Simulation summary

1. orthorhombic Y3AsTe2 (space group Immm): HSE06 hybrid DFT theoretical E_gap with SO coupling 0.00 eV